DFT results

Task: estimate the r²SCAN with HSE06 band edges result for a vacancy on the strontium sublattice (v_Sr) in strontium pyrovanadate (Sr2V2O7) (space group C2/m).
Answer: zero-phonon line (ZPL) for electron capture at q = -1 3.28 eV, reorganization energy for electron capture by the q = -1 defect 0.86 eV, mean phonon energy ħω for electron capture at q = -1 75 meV, lower bound on the electron–phonon coupling strength (Huang–Rhys S) for electron capture at defect charge -1 11.4, classical barrier for nonradiative electron capture in the -1 charge state 1.71 eV and peak photon energy emitted if electron capture by the -1 charge state is radiative 2.42 eV

Q: What does r²SCAN give for Cs2YCd3F12 (space group R-3m)?
A: The Cd–F nearest-neighbor distance is 2.14 Å, the Y–F nearest-neighbor distance is 2.17 Å and the Cs–F nearest-neighbor distance is 3.26 Å.

Q: What does r²SCAN give for Heusler Li2CaSn?
A: The Bader partial charge averaged over Li sites is 0.84 e, the Bader partial charge averaged over Ca sites is 1.26 e and the Bader partial charge averaged over Sn sites is -2.94 e.

Task: estimate the TASK result for the (10-11) facet of geikielite (magnesium titanate) (space group R-3) (film thickness 16.7 Å).
Answer: E_vac − E_VBM 6.3 eV

Task: estimate the r²SCAN result for an Y5ZrN6(131) slab (space group C2/m) (outermost layer N, subsurface Y5ZrN4).
Answer: N surface-atom displacement along the outward normal, referenced to the slab center -0.12 Å

Q: What does HSEsol give for Ni2Co4Al3 (space group P-3m1) (keeping the Ti2Co4Al3 lattice)?
A: The density of states within about 0.2 eV of the Fermi energy is 0.363 states/eV per atom, the near-E_F spin polarization is -29.01 % and the maximum spin magnetic moment on a single atom is 1.812 μ_B.

Q: What does r²SCAN give for a Sr3Mn2WO9(01-11) slab (space group P-3m1) (outermost layer Mn2WO6, subsurface Sr3O3)?
A: The workfunction is 4.6 eV.

Q: What does r²SCAN give for Sc4PtAg3 (space group P4/mmm)?
A: The bulk modulus B is 100 GPa.

Q: What does r²SCAN give for Ca2MgPt2Al3 (space group Cm)?
A: The V_zz(Mg) is 1.85 ×10²¹ V/m², the (V_xx − V_yy)/V_zz at the Mg site is 0.30, the magnitude of the Mg quadrupole coupling constant is 8.88 MHz and the maximum magnesium nuclear quadrupole resonance (NQR) frequency is 2.62 MHz.

Q: What does a dielectric-dependent hybrid + spin-orbit coupling give for PbGeO3/AgSbO3, pseudomorphic on PbGeO3(001)?
A: The valence band lineup (PbGeO3 measured from AgSbO3) is 0.215 eV, the computed band gap E_g of PbGeO3 is 0.824 eV and the computed band gap E_g of AgSbO3 is 1.142 eV.

Q: What does r²SCAN give for Sc6Mn3Ni7Ga2 (space group C2/m) (remark: the magnetic order is undecided)?
A: The maximum local moment m_max is 3.11 μ_B, the saturation magnetization is 0.00 T, the absolute spin polarisation at the Fermi level is 0.00 % and the lowest energy among non-FM spin configurations, referenced to FM is -166 meV per magnetic atom.

Q: What does r²SCAN+rVV10 give for Na3TlTh2Te6 (space group C2/m)?
A: The E_above_hull is 43 meV atom⁻¹, the E_coh per atom is 3.99 eV atom⁻¹, the D_calc is 6.11 g/cc and the formation energy with SOC is -1.191 eV atom⁻¹.

Q: What does PBEsol give for Ba2SrTiAl2O9 (space group P-3m1)?
A: The atomic volume is 12 Å3/atom.

Task: estimate the r²SCAN result for Pt2In3 (space group P-3m1) (-2% uniaxial strain along [11-20]).
Answer: average transverse strain 0.751 %

Task: estimate the r²SCAN result for Ba2Ag4SbAs3 (space group P-4m2).
Answer: Bader partial charge averaged over Ba sites 1.34 e, Bader partial charge averaged over Ag sites -0.09 e, Bader partial charge averaged over Sb sites -0.14 e and Bader partial charge averaged over As sites -0.73 e

Q: What does r²SCAN give for Pu4Sb2AsN2 (space group C2/m)?
A: The resistivity–mean free path product along the worst axis is 498 ×10⁻¹⁶ Ω m².

Task: estimate the PET-OMat-S (machine-learned potential) result for HfZrIn (space group P4/nmm) (-3.6% biaxial strain in the (110) plane, other dimensions held).
Answer: E(ε) − E(0) 48.20 meV atom⁻¹ and mean biaxial stress (tension positive) -10.02 GPa

Q: What does r²SCAN+rVV10 give for Ca2In3Bi3 (space group Pmmm)?
A: The interband imaginary permittivity ε″ at 3 eV is 8.2 and the interband imaginary permittivity ε″ at 5 eV is 5.3.

Task: estimate the HSE06 + spin-orbit coupling result for CB electrons in MgPTe3 (space group C2/m).
Answer: maximum S²σ/τ at 300 K for abs(S) ≥ 100 μV/K 9.4 ×10¹⁰ W/(m K² s)

Q: What does PBEsol give for AcZn2PAsN3 (space group Cm)?
A: The computed E_g is 0.9 eV.

Q: What does PBEsol on HSE06 bands + spin-orbit coupling give for CB electrons in tetragonal platinum(II) sulfide (remark: Along at least one direction, the mobility isn't converged)?
A: The drift mobility along the a axis at 300 K is 280 cm² V⁻¹ s⁻¹ and the μ_drift (∥ c, 300 K) is 670 cm² V⁻¹ s⁻¹.

Q: What does r²SCAN give for BaCaIn2Al2Te8 (space group P422)?
A: The formation energy is -1.0 eV atom⁻¹.

Q: What does r²SCAN+U and PBEsol+U give for CaNi2Fe(PO4)3 (space group Imma)?
A: The high-frequency dielectric constant ε_∞ is 3.63, the ionic dielectric constant is 6.86, the refractive index n is 1.90, the birefringence is 0.053, the reflectivity below the band gap is 0.097 and the α_el is 24.3 Å³ per formula unit.

Q: What does r²SCAN give for Ag2GeS3 (space group Cmc21)?
A: The static relative permittivity is 10.